HSE06 predicts that RhSbO4 (space group P2_1/c) has a unit cell volume (Z = 2) of 132.5 Å³.
PET-MAD-S 1.6 (machine-learned potential) predicts that GaPdF6 (space group P-1) has a volume of the conventional unit cell (Z = 1) of 96.89 Å³ and a volume per atom of 12.11 Å³.
PBEsol gives NiRuLa (space group Imma) a unit cell volume of 204.0 Å³ and a number of formula units Z of 4.
r2SCAN gives Cr3Ir5 (space group Amm2) a conventional cell volume (16 atoms) of 218.7 Å³.
GFN1-xTB (tight binding) predicts that Al4In2P5As (space group P3m1) has a unit cell volume of 276.9 Å³ and a number of formula units Z of 1.
r2SCAN predicts that Cs2SCl2Br4 (space group I4/mmm) has a unit cell volume of 600.1 Å³ and a number of atoms in the cell of 18.
r2SCAN predicts that Al2ZnSe4 (space group C2) has a unit cell volume of 338.1 Å³ and a number of formula units Z of 2.
r2SCAN predicts that CoFeP (space group P-62m) has a volume of the conventional unit cell of 96.75 Å³ and a number of formula units Z of 3.